Calculations on VW₃ (space group #71) (spin-orbit: if heavy) with the Boltzmann equation for a metal (r²SCAN, scaled by Ziman's formula, with PBEsol's spin-orbit correction) yield a phonon contribution to the resistivity at 77 K from Ziman's formula with the r2SCAN functional and any spin-orbit coupling (SOC) correction of 0.56 uOhm cm.